DFT results

HSE06 hybrid DFT run on α-quartz SiO2 [P3221], Mg on Si's site next to a vacancy of O finished: net spin magnetic moment ms at defect charge +1 = 1 μB, net spin magnetic moment ms at defect charge 0 = 0 μB, net spin magnetic moment ms at defect charge -1 = 1 μB, net spin magnetic moment ms at defect charge -2 = 0 μB
r2SCAN meta-GGA run on monoclinic Zr3NiPd3As4 [Pm] finished: elastic tensor component C44 = 60.9 GPa, elastic tensor component C55 = 51.5 GPa, elastic tensor component C66 = 74.7 GPa, elastic tensor component C15 = -1.7 GPa, elastic tensor component C25 = -0.9 GPa, elastic tensor component C35 = -7.9 GPa
PBEsol+D3(BJ) run on trigonal Zn2STe [P3m1] finished: V/N = 23 A^3/atom
r2SCAN with HSE06 band edges run on rhombohedral KPt2S3 [R-3m], Cl incorporated on the S sublattice, in the growth limit that most favours this defect finished: formation energy ΔEf with the Fermi level at the center of the bandgap = 2.28 eV
r2SCAN+rVV10 run on P-4m2 HgCdTe2(001) [zincblende (100)] on P-3m1 SnSe2(0001) finished: work of separation = 0.24 J/m², shortest interatomic distance across the interface = 3.26 Å, interfacial dipole shift = -0.24 eV
r2SCAN meta-GGA run on orthorhombic OsSb4 [C222_1] (remark: without LO-TO splitting) finished: top zone-centre optical mode = 214 cm⁻¹
r2SCAN meta-GGA run on orthorhombic Ni6GeSb [Pmm2], antimony-121 Mössbauer spectra finished: Sb Mössbauer isomer shift with respect to InSb = 3.82 mm/s, Mössbauer quadrupole coupling of antimony = -0.52 mm/s, zz component of the Sb electric-field-gradient tensor in its principal axis system = 1.18 ×10²¹ V/m², ηQ(Sb) = 0.65
PET-OMAD-S (machine-learned potential) run on hexagonal YCuSn [P6_3mc], same cell size and shape as ZrCuSn finished: lowest ω_opt(Γ) (< 0 if imaginary) = 124.8 cm⁻¹